Calculated properties

- monoclinic Ge9Si5 (#8): GFN1-xTB (tight binding) calculated maximum bandgap in the neighbourhood of the Fermi energy 0.313 eV, calculated gap between the highest occupied and lowest unoccupied levels 0.313 eV
- orthorhombic Ba2HfSeS3 (#71): r²SCAN+rVV10 formation energy -2.16 eV atom⁻¹
- Rb2Ag2TeS (Pmma), (110) surface, atoms: as cut: r²SCAN+rVV10 semilocal ionisation potential IP = E_vac − E_V 3.95 eV, surface EA (semi-local DFT) 2.78 eV
- FeGaSbO6 (C2/c): r²SCAN+U V/N 10.7 Å3/atom
- Sc6RhIn2 (P-62m): r2SCAN elastic tensor component C11 118 GPa, elastic tensor component C12 54.2 GPa, elastic tensor component C13 52.5 GPa, elastic tensor component C33 108 GPa, elastic tensor component C44 45.9 GPa
- delafossite copper indium oxide (#166), electrons as charge carriers: PBEsol on HSE06 bands drift mobility at 300 K 190 cm²/(V s), μ_w (300 K) 60 cm²/(V s), diffusion constant at 300 K 4.9 cm²/s, carrier momentum relaxation time τ_m at T = 300 K 51 fs, acoustic-mode share of the electrical resistance to the nearest 5 per cent 0.00, conductivity effective mass m*_c at T = 300 K 0.47 m₀
- rhombohedral MgY2SiO6 (#148): LDA (remark: doubtful) harmonic mean of the directional hole effective masses 1.936 m₀
- 2H-tungsten disulphide, C-on-S substitution next to a Re-on-W substitution: HSE06 (remark: shallow levels aren't counted) highest thermodynamically stable charge state 0 e, minimum stable defect charge q -1 e
- trigonal SrCa2Sb2 (#164): r²SCAN+rVV10 Sb 5s orbital occupancy per atom 1.8, occupied Sb 5s band center relative to the valence band maximum -8.01 eV, Sb 5p orbital occupancy per atom 5.0, occupied Sb 5p band center relative to the valence band maximum -1.10 eV
- monoclinic BiO2 (bismuth tetroxide) (#15), -0.8% uniaxial strain along [100]: LDA calculated band-gap energy 1.31 eV [experimental value: unstrained BiO2 (monoclinic, C2/c): optical gap 2.0 eV (powder, UV-Vis diffuse reflectance)]
- CoPt3Sb8 (R-3): r2SCAN Co 3d orbital occupancy per atom 8.0, band center ε_3d − E_F of occupied Co states -1.37 eV, Pt 5d orbital occupancy per atom 9.0, band center ε_5d − E_F of occupied Pt states -3.69 eV, Sb 5s orbital occupancy per atom 1.7, band center ε_5s − E_F of occupied Sb states -9.16 eV
- Y2ScZn2 (Immm): r2SCAN ε_1 at 633 nm -3.7, imaginary part of the relative permittivity at 633 nm 12
- monoclinic PbSn2 (#12), (011) facet: r2SCAN vacuum work function 3.89 eV
- Ruddlesden-Popper Ba2ZrO4 (I4/mmm): r2SCAN average linear thermal expansion coefficient at 100 K 7.2 ppm/K, average linear thermal expansion coefficient at 200 K 9.4 ppm/K, average linear thermal expansion coefficient at 300 K 10.3 ppm/K, average linear thermal expansion coefficient at 400 K 10.8 ppm/K, average linear thermal expansion coefficient at 500 K 11.1 ppm/K, average linear thermal expansion coefficient at 700 K 11.3 ppm/K
- Ni2Te (Cmcm): rVV10 formation energy -0.05 eV atom⁻¹
- tetragonal SrMo2Si2C (#123): r2SCAN ε_1 at 633 nm 3.9, imaginary part of the relative permittivity at 633 nm 24
- D03-ordered triiron aluminide, +2% biaxial strain in the (001) plane, other dimensions held: HSE12s calculated band-gap energy 0.00 eV [experimental value: unstrained Fe3Al (Fm-3m): band gap 0 eV (metallic, no gap)]
- orthorhombic MgAl2GeN4 (#31): r²SCAN, without spin-orbit coupling, over all directions average electron effective mass 0.30 m₀
- orthorhombic Mg2TiSiN4 (#31), at 300 K: r2SCAN cubic-to-harmonic force ratio in percent at classical thermal displacements 14, four-phonon percentage of the total scattering rate of heat-carrying phonons 2, tunnelling contribution as a percentage of thermal conductivity 1
- C16H15ClN2O6 (P-1): r²SCAN+rVV10 shifted to the HSE06 gap calculated absorption edge offset above E_g 0.82 eV, direct absorption onset at α = 10 μm⁻¹ 4.15 eV, direct absorption coefficient at 589 nm 0.00 per μm, photovoltaic efficiency limit of a 0.5 μm film from direct optical transitions 3.2 %
- Sc4GeTe4 (C2/m): r²SCAN + spin-orbit coupling (remark: The undoped crystal's own electrons and holes change the coefficient by 10 μV/K or more up to 10²⁰ per cm³ at 300 K, up to 10²⁰ at 600 K and up to 10²⁰ at 900 K, and the second set's often at heavier doping and lower temperature too. Those values, of which some even have their sign reversed, hang on the overlap, and on giving electrons and holes the same relaxation time. r2SCAN can close a real gap. HSE06 gives these bands no gap) thermoelectric power of the undoped crystal along its least conducting principal axis at 300 K -14 μV/K, thermoelectric power of the undoped crystal along its least conducting principal axis at 600 K -18 μV/K, thermoelectric power of the undoped crystal along its least conducting principal axis at 900 K -16 μV/K
- tetragonal Ta2Nb5 (#139), +2% biaxial strain in the (001) plane: PET-MAD-S 1.6 (machine-learned potential) V/N 18.4 Å3/atom
- orthorhombic La2Nb3O9 (#74), wavelength: 633, thickness: 10: PBEsol difference in reflectivity between polarization directions at a wavelength of 633 nm 19 points, mean absorption cross section per unit volume of a small sphere in water at wavelengths from 400 to 700 nm 16.8 μm² per μm³, mean absorption cross section per unit volume of a small sphere in water at wavelengths from 700 to 1350 nm 27.3 μm² per μm³, average interband ε_2 from 800 to 2500 nm 11.8
- triclinic Li2CaMoCl8 (#2): r²SCAN+U+rVV10 shifted to the HSE06 gap refractive index at 589 nm at 46° to the c axis 1.87, principal refractive index at 589 nm (26° from a) 2.07, index of refraction at 589 nm along a principal axis tilted 27° from b 2.28
- cubic YCu4Hg (#216): r2SCAN magnetic moment per atom 0.00 μ_B/atom
- tetragonal Zr2TiNbN (#123): r2SCAN zz component of the N electric-field-gradient tensor in its principal axis system -2.01 ×10²¹ V/m², η_Q(N) 0.00, absolute value of the nuclear quadrupole coupling constant of nitrogen 0.993 MHz, highest N NQR frequency 0.744 MHz
- VTiSiGe3 (C2): PET-OMAD-S (machine-learned potential) formation energy -0.43 eV atom⁻¹
- tetragonal Cu6NbVTe8 (#111), Si-on-vanadium substitution, in the growth that favours it most: r²SCAN+rVV10 with HSE06 band edges (remark: further charges may be stable) formation energy at the VBM for charge state -1 1.64 eV
- RuRhAl2 (P4/mmm): r2SCAN interband contribution to ε_2 at 3 eV 10, interband contribution to ε_2 at 5 eV 5.1
- monoclinic LiOH·H2O (#12): HSE06 calculated E_g^dir 6.97 eV, calculated energy gap including spin-orbit interaction 6.80 eV
- C18H17BrOTi (P-1): r²SCAN+rVV10 formation energy -0.14 eV atom⁻¹
- Ca2Au2Pb (P4/mbm): r2SCAN magnetic moment per atom 0.00 μ_B/atom